Simulation summary

Within r2SCAN+rVV10, Cd13In2Se16 (cadmium indium selenide) [I-42m, #121] is found to have a unit cell volume of 1762 Å³ and a number of formula units Z of 2.
La2Se3S [Imm2] was studied in HSE06 hybrid DFT, where its volume of the unit cell (12 atoms) equals 346.9 Å³.
Within PET-MAD-S 1.6+D3(BJ) (machine-learned potential), CuBiAsCl [P3m1, #156] is found to have a volume of the conventional unit cell of 107.1 Å³, a number of atoms in the cell of 4 and a volume per atom of 26.78 Å³.
NaTl2SbBr6 [P21/c, #14] was studied in r2SCAN+rVV10, where its cell volume V (20 atoms) equals 640.4 Å³.
Within r2SCAN+rVV10, MgSn2S2Se [Immm, #71] is found to have a cell volume V (Z = 2) of 276.0 Å³.
intermetallic Mg4RhCu3 [P4/mmm, #123] was studied in r2SCAN+SOC, where its volume of the unit cell (8 atoms) equals 120.3 Å³.
Within GGA-PBEsol, intermetallic CoSn2 [I4/mcm, #140] is found to have a unit-cell volume of 212.8 Å³ and a number of atoms in the cell of 12.
Within r2SCAN+D3(BJ), NbVS5 (niobium vanadium sulfide) [P21/m, #11] is found to have a conventional cell volume (14 atoms) of 304.3 Å³.